DFT results

| crystal | symmetry | method | result |
|---|---|---|---|
| Sc4Ru3Si | P4/mmm | r2SCAN | V_zz at the Si nucleus -1.55 ×10²¹ V/m²; EFG asymmetry (Si) 0.00 |
| rhombohedral BiFe2InO6 | R3, #146 | r²SCAN+U | V_zz at the Bi nucleus 3.92 ×10²¹ V/m²; EFG asymmetry (Bi) 0.00; magnitude of the Bi quadrupole coupling constant 40.0 MHz; highest-frequency Bi NQR line 6.67 MHz; V_zz at the In nucleus 5.45 ×10²¹ V/m²; EFG asymmetry (In) 0.00 |